With r2SCAN+rVV10 with HSE06 band edges, we obtain for a missing germanium atom in cubic Cs2GeCl6 (#225) a zero phonon line (electron capture at charge +1) of 2.53 eV, a relaxation energy (electron capture at charge +1) of 1.38 eV, an emission peak if radiative (electron capture at charge +1) of 1.16 eV and an emission width at 300 K (electron capture at charge +1) of 0.65 eV.
With DD-RSH-CAM, we obtain for C on O's site in rutile GeO2 (P42/mnm) (remark: further charges may be stable) a zero phonon line (hole capture at charge -1) of 3.14 eV, a relaxation energy (hole capture at charge -1) of 0.96 eV, a mean phonon energy (hole capture at charge -1) of 78 meV, a lower bound on the Huang Rhys factor (hole capture at charge -1) of 12.3, a classical barrier to nonradiative capture (hole capture at charge -1) of 1.25 eV and an emission peak if radiative (hole capture at charge -1) of 2.18 eV.
With r2SCAN with HSE06 band edges, we obtain for a missing arsenic atom in skutterudite IrAs3 (remark: further charges may be stable) a zero phonon line (electron capture at charge -1) of 0.57 eV, a relaxation energy (electron capture at charge -1) of 0.08 eV, an emission peak if radiative (electron capture at charge -1) of 0.49 eV and an emission width at 300 K (electron capture at charge -1) of 0.15 eV.
With r2SCAN with HSE06 band edges, we obtain for N on O's site in Mg4ZnO5 (C2/m) (site 4i at 0.4 0 0.1) a zero phonon line (electron capture at charge 0) of 3.26 eV, a relaxation energy (electron capture at charge 0) of 1.10 eV, a mean phonon energy (electron capture at charge 0) of 67 meV, a lower bound on the Huang Rhys factor (electron capture at charge 0) of 16.3 and an emission peak if radiative (electron capture at charge 0) of 2.16 eV.
With r2SCAN+rVV10 with HSE06 band edges, we obtain for nitrogen on the tellurium site in orthorhombic SrCa3Te4 (#65) (Wyckoff site 4i, x = 0, y = 0.25, z = 0) a zero phonon line (electron capture at charge 0) of 1.85 eV, a relaxation energy (electron capture at charge 0) of 0.56 eV, a mean phonon energy (electron capture at charge 0) of 23 meV, a lower bound on the Huang Rhys factor (electron capture at charge 0) of 24.4, a classical barrier to nonradiative capture (electron capture at charge 0) of 0.75 eV and an emission peak if radiative (electron capture at charge 0) of 1.30 eV.
With r2SCAN with HSE06 band edges, we obtain for fluorine on the oxygen site in alpha-TeO2 a zero phonon line (hole capture at charge -1) of 2.62 eV, a relaxation energy (hole capture at charge -1) of 0.96 eV, a mean phonon energy (hole capture at charge -1) of 45 meV, a classical barrier to nonradiative capture (hole capture at charge -1) of 0.71 eV, an emission peak if radiative (hole capture at charge -1) of 1.65 eV and an emission width at 300 K (hole capture at charge -1) of 0.59 eV.
Calculations on a missing oxygen atom in rhombohedral Ca3WO6 (#148) (site (0.03, 0.19, 0.4), multiplicity 18, Wyckoff letter f) with r2SCAN with HSE06 band edges (remark: further charges may be stable) yield a zero phonon line (hole capture at charge +1) of 3.36 eV, a mean phonon energy (hole capture at charge +1) of 57 meV and an emission peak if radiative (hole capture at charge +1) of 2.09 eV.
Calculations on Ba vacancy in Ba2OSe (Pmn21) (site 2a at 0 0.07 0) with r2SCAN+rVV10 with HSE06 band edges yield a zero phonon line (electron capture at charge -1) of 1.92 eV, a relaxation energy (electron capture at charge -1) of 0.77 eV, a mean phonon energy (electron capture at charge -1) of 18 meV, a lower bound on the Huang Rhys factor (electron capture at charge -1) of 42.1, a classical barrier to nonradiative capture (electron capture at charge -1) of 0.42 eV and an emission peak if radiative (electron capture at charge -1) of 1.15 eV.
With r2SCAN with HSE06 band edges, we obtain for a missing boron atom in hexagonal BaGa(BO3)F2 (#176) (remark: further charges may be stable) a zero phonon line (hole capture at charge -3) of 4.05 eV, a relaxation energy (hole capture at charge -3) of 1.11 eV, a mean phonon energy (hole capture at charge -3) of 37 meV, a lower bound on the Huang Rhys factor (hole capture at charge -3) of 30.3, a classical barrier to nonradiative capture (hole capture at charge -3) of 1.94 eV and an emission peak if radiative (hole capture at charge -3) of 2.93 eV.
Calculations on interstitial selenium in rhombohedral CdZnSe2 (#160) with r2SCAN+rVV10 with HSE06 band edges yield a zero phonon line (electron capture at charge +1) of 1.50 eV, a relaxation energy (electron capture at charge +1) of 0.27 eV, an emission peak if radiative (electron capture at charge +1) of 1.23 eV and an emission width at 300 K (electron capture at charge +1) of 0.29 eV.
Calculations on lithium on the magnesium site in trigonal RbMgAsI6 (#149) with r2SCAN+rVV10 with HSE06 band edges (remark: further charges may be stable) yield a zero phonon line (electron capture at charge 0) of 2.02 eV, a relaxation energy (electron capture at charge 0) of 1.16 eV, a mean phonon energy (electron capture at charge 0) of 15 meV, a lower bound on the Huang Rhys factor (electron capture at charge 0) of 77.5, a classical barrier to nonradiative capture (electron capture at charge 0) of 0.16 eV and an emission peak if radiative (electron capture at charge 0) of 0.86 eV.
Calculations on a missing silver atom in orthorhombic Ag2O3 (#43) with r2SCAN with HSE06 band edges yield a zero phonon line (electron capture at charge +2) of 1.57 eV, a relaxation energy (electron capture at charge +2) of 0.71 eV, a mean phonon energy (electron capture at charge +2) of 23 meV, a lower bound on the Huang Rhys factor (electron capture at charge +2) of 30.5, a classical barrier to nonradiative capture (electron capture at charge +2) of 0.25 eV and an emission peak if radiative (electron capture at charge +2) of 0.85 eV.
With DD-RSH-CAM, we obtain for cobalt on the carbon site in 3C-SiC (remark: further charges may be stable) a zero phonon line (electron capture at charge +3) of 1.79 eV, a relaxation energy (electron capture at charge +3) of 0.29 eV, a mean phonon energy (electron capture at charge +3) of 80 meV, a lower bound on the Huang Rhys factor (electron capture at charge +3) of 3.6, a classical barrier to nonradiative capture (electron capture at charge +3) of 1.98 eV and an emission peak if radiative (electron capture at charge +3) of 1.50 eV.
With r2SCAN with HSE06 band edges, we obtain for an arsenic antisite on the silicon site in monoclinic CdSiAsP (#9) a zero phonon line (hole capture at charge 0) of 1.15 eV, a relaxation energy (hole capture at charge 0) of 0.16 eV, a mean phonon energy (hole capture at charge 0) of 33 meV, a lower bound on the Huang Rhys factor (hole capture at charge 0) of 4.7, a classical barrier to nonradiative capture (hole capture at charge 0) of 1.55 eV and an emission peak if radiative (hole capture at charge 0) of 0.99 eV.
With r2SCAN+rVV10 with HSE06 band edges, we obtain for interstitial barium in tetragonal Ba4TiSb4 (#137) (remark: further charges may be stable) a zero phonon line (electron capture at charge +2) of 0.62 eV, a relaxation energy (electron capture at charge +2) of 0.20 eV, a mean phonon energy (electron capture at charge +2) of 15 meV, a lower bound on the Huang Rhys factor (electron capture at charge +2) of 13.1, a classical barrier to nonradiative capture (electron capture at charge +2) of 0.22 eV and an emission peak if radiative (electron capture at charge +2) of 0.42 eV.
Calculations on a missing oxygen atom in orthorhombic Pb(OH)I (#62) with r2SCAN with HSE06 band edges yield a zero phonon line (hole capture at charge -2) of 3.24 eV, a relaxation energy (hole capture at charge -2) of 0.71 eV, a mean phonon energy (hole capture at charge -2) of 35 meV, a classical barrier to nonradiative capture (hole capture at charge -2) of 2.26 eV, an emission peak if radiative (hole capture at charge -2) of 2.53 eV and an emission width at 300 K (hole capture at charge -2) of 0.48 eV.